Calculated properties

FrLiCm$_{2}$O$_{4}$ (Cmcm, #63) | r²SCAN | energy above hull (E$_{hull}$): 0.0 meV per atom | mass per unit volume: 9.76 g/cm^3 | total magnetic moment: 0.00 μB per formula unit | energy of formation including the spin-orbit interaction: -2.775 eV per atom
Ba$_{3}$CuSn$_{3}$ (C2/m, #12) | r²SCAN | E$_{f}$: -0.63 eV per atom
MoFeBe (Imma, #74) | r²SCAN | mass per unit volume: 7.74 g/cm^3 | energy relative to the most stable decomposition products: 79 meV per atom | E$_{coh}$: 4.79 eV per atom | density of states at the Fermi energy: 0.51 per eV per atom
SrCu$_{5}$Si$_{2}$ (Immm, #71) | r²SCAN | Sr 4d PDOS at E$_{F}$ (states/eV/Sr atom): 0.49 | Cu 3d PDOS at E$_{F}$ (states/eV/Cu atom): 0.12 | Si 3p PDOS at E$_{F}$ (states/eV/Si atom): 0.51
BaBiSe$_{3}$ (P2$_{1}$2$_{1}$2$_{1}$, #19) | r²SCAN+rVV10 | mass per unit volume: 6.40 g/cm^3 | energy relative to the most stable decomposition products: -5 meV per atom | E$_{coh}$: 3.80 eV per atom
In$_{2}$GeTe (I$\bar{4}$2d, #122), temperature: 300 | HSE (remark: k-mesh untested) | largest principal value of the lattice thermal conductivity tensor at 300 K (HSE06, phonon BTE): 5.71 W m-1 K-1 | κ$_{L}$,avg (300 K, isotopically pure, BTE, HSE06): 5.57 W m-1 K-1 | κ$_{lat}$ (a axis, 300 K, HSE06 BTE): 5.71 W m-1 K-1 | κ$_{ph}$,b (300 K, HSE06 BTE): 5.71 W m-1 K-1 | c-axis lattice thermal conductivity at 300 K from the Boltzmann transport equation with HSE06: 5.09 W m-1 K-1
NaMgTiCl$_{6}$ (C2/c, #15) | HSE | calculated bandgap energy: 2.69 eV
SrMgIn$_{2}$ (Cmcm, #63) | r²SCAN | E$_{f}$: -0.42 eV per atom
carbon dioxide (C2, #5) | AM05 | calculated lowest direct bandgap: 7.619 eV
Pa-3 SrN2O6(110) on F-43m SiC(110) | r²SCAN+rVV10 | work of separation: 1.17 J/m² | minimum atom–atom distance between film and substrate: 1.49 Å | interface dipole Δ: -1.27 eV
SrTi(PO$_{4}$)$_{2}$ (C2/m, #12) | r²SCAN | density of states effective mass for electrons: 8.5 m₀ | effective density of states in the conduction band at 300 K: 6.3e+20 cm⁻³ | energy difference between the first and second conduction bands: 0.16 eV | hole effective mass: 2.7 m₀ | hole DOS mass m$_{dh}$: 6.9 m₀ | 300 K effective density of valence-band states N$_{V}$: 4.5e+20 cm⁻³
AgAsTeO$_{6}$ (P$\bar{3}$1c, #163), oxygen self-interstitial, equilibrated with the crystal's decomposition phases | r²SCAN with HSE06 band edges (remark: further charges may be stable) | energy of defect formation with the Fermi level at the gap centre: 2.67 eV
HfSnPt2Se8 (P2/m), -1.2% uniaxial strain along [100] | r²SCAN+D3(BJ) (remark: without LO-TO splitting) | top zone-centre optical mode: 246 cm-1
CaAl$_{2}$SiN$_{4}$ (Pmn2$_{1}$, #31) | r²SCAN (remark: signs depend on the cell's orientation) | d$_{31}$ (SHG): 2.01 pm/V | d$_{33}$ (SHG): -0.57 pm/V | d$_{32}$ (SHG): 0.44 pm/V
Ag$_{5}$SiS$_{4}$ (Pmmn, #59) | r²SCAN | reflectance at a wavelength of 450 nm: 24 % | reflectance at a wavelength of 550 nm: 20 % | reflectance at a wavelength of 633 nm: 23 % | reflectance at a wavelength of 650 nm: 24 %
K$_{3}$Ce$_{3}$MgSe$_{8}$ (R$\bar{3}$m, #166) | r²SCAN+rVV10 | atomic volume: 30.9 Å^3/atom
Hf$_{6}$CrPb$_{2}$ (P$\bar{6}$2m, #189) | r²SCAN | mass per unit volume: 13.22 g/cm^3 | average nearest-neighbor distance ⟨d$_{NN}$⟩: 2.825 Å | lattice constant a: 8.015 Å | unit-cell parameter c: 3.472 Å | avg. distance from Pb to its 9 NNs: 3.088 Å
YScSn (I4/mmm, #139) | r²SCAN | compression modulus: 68 GPa
RbNa2InF6 (R3) | r²SCAN | in-plane (ab) electron effective mass: 0.63 m₀ | conduction-band effective mass along c: 0.64 m₀
YAl2Ge2 (P-3m1), neutral Y vacancy, Y-rich | r²SCAN | formation energy without structural relaxation: 2.29 eV
TiPdAu (I4mm, #107) | HSEsol (remark: without LO-TO splitting) | top zone-centre optical mode: 225 cm-1
2-manganese tetraphosphide | r²SCAN+rVV10 | E$_{f}$: -0.39 eV per atom
K$_{3}$PaSe$_{4}$ (Cmmm, #65) | r²SCAN+rVV10 | density of states effective mass for electrons: 16 m₀ | effective density of states in the conduction band at 300 K: 1.5e+21 cm⁻³ | energy difference between the first and second conduction bands: 0.01 eV | hole effective mass: 1.4 m₀ | hole DOS mass m$_{dh}$: 1.4 m₀ | 300 K effective density of valence-band states N$_{V}$: 4e+19 cm⁻³
RbKCd$_{2}$P$_{2}$ (P$\bar{3}$m1, #164), at a temperature of 300 K | r²SCAN+rVV10 | frequency at 50% cumulative lattice thermal conductivity: 58 cm-1 | frequency at 90% cumulative lattice thermal conductivity: 131 cm-1